Calculated properties

Task: estimate the GGA-PBEsol result for ordered CsMg0.5Cd0.5Sb in No. 115.
Answer: G_Hill 11.35 GPa, Hill Young's modulus EH 28.46 GPa, elastic stiffness constant C11 46.30 GPa, elastic stiffness constant C12 6.81 GPa, elastic stiffness constant C13 11.46 GPa and elastic stiffness constant C33 25.73 GPa